DFT results

Q: What does DFT-r2SCAN give for FeAu5 (P-62m)?
A: The electron occupation of the 3d subshell per iron atom is 6.5, the mean energy of the filled iron 3d states measured from the Fermi level is -3.41 eV, the electron occupation of the 5d subshell per gold atom is 9.7 and the mean energy of the filled gold 5d states measured from the Fermi level is -4.52 eV.

Q: What does DFT-r2SCAN give for rhombohedral NaLi₃BaB₆O₁₂ (R3̄)?
A: The ΔE_hull is 0.0 meV atom⁻¹, the E_coh is 6.10 eV per atom and the crystal density is 3.03 g/cm³.

Q: What does DFT-r2SCAN give for HoNbO3 (Ima2) (remark: 4f levels left out)?
A: The calculated Eg^dir is 1.67 eV.

Q: What does r²SCAN with HSE06 band edges give for N_S in tetragonal Ag₂MgSnS₄ (I4̄) (at the chemical potential limit most favorable to the defect)?
A: The defect formation enthalpy with the Fermi energy at midgap is 3.53 eV.

Q: What does DFT-r2SCAN give for monoclinic YMgNi (C2/m)?
A: The electric field gradient Vzz at Y is 3.43 ×10²¹ V/m², the electric field gradient asymmetry η at the yttrium nucleus is 0.53, the electric field gradient Vzz at Mg is -0.83 ×10²¹ V/m², the electric field gradient asymmetry η at the magnesium nucleus is 0.77, the magnitude of e²qQ/h at the Mg site is 4.02 MHz and the highest ν_NQR(Mg) is 1.10 MHz.

Q: What does DFT-PBEsol give for orthorhombic Ca₂IrCuN₂ (Pmmm)?
A: The minimum optical phonon frequency ω_min at the Γ point (imaginary modes negative) is 74.63 cm-1.

Q: What does r²SCAN+rVV10 give for triclinic Re₃Se₄Cl (P1̄)?
A: The ΔE_hull is 0.0 meV atom⁻¹, the E_coh is 5.09 eV per atom, the crystal density is 8.49 g/cm³ and the ΔEf with SOC is -0.543 eV per atom.

Task: estimate the r²SCAN+rVV10 with HSE06 band edges result for the BaMoO₄(001)/LiF(100) heterojunction.
Answer: valence-band offset (BaMoO₄ minus LiF) 1.47 eV and conduction-band offset (BaMoO₄ minus LiF) -4.86 eV

Q: What does DFT-PBEsol give for a neutral In-on-Nb antisite in NbMn4In (F-43m) (24-atom cell)?
A: The density of states within about 0.4 eV of the Fermi energy is 1.207 states/eV per atom, the electron spin polarization in an energy window around EF is 32.44 %, the net spin magnetisation per cell is 13.22 Bohr magnetons and the largest atomic spin magnetic moment is 0.905 Bohr magnetons.

Task: estimate the DFT-PBE result for monoclinic Bi₂CdS₄ (C2/m).
Answer: heat of formation -0.43 eV per atom

Q: What does r²SCAN+rVV10 give for orthorhombic TiBi₄ (Ibam)?
A: The calculated Eg (with SOC) is 0.00 eV.

Q: What does r²SCAN+SOC give for monoclinic PtSeS (P2₁/m)?
A: The magnitude of the valence-band spin splitting is 0.00 meV, the linear spin-splitting coefficient for holes is 0.00 eV Å, the spin-orbit-induced spin splitting in the conduction band is 0.00 meV and the CB spin-splitting coefficient α is 0.00 eV Å.

Task: estimate the revTPSS result for CsBe4P3 (P4/mmm).
Answer: average volume per atom 16.9 Å³/atom

Q: What does DFT-r2SCAN give for orthorhombic Li₂Ce₂Ge₃ (Cmcm)?
A: The interband imaginary permittivity ε″ at 3 eV is 15 and the interband imaginary permittivity ε″ at 5 eV is 9.2.

Q: What does r²SCAN+U+rVV10 shifted to the HSE06 gap give for tetragonal FePa₆Cl₁₅ (I4/mmm)?
A: The refractive index at 589 nm (E ⊥ c) is 2.06 and the c-axis refractive index at 589 nm is 2.46.

Q: What does r²SCAN+U+rVV10 give for Rb2CdFeCl6 (C2/m)?
A: The ΔE_hull is 14 meV atom⁻¹ and the crystal density is 3.49 g/cm³.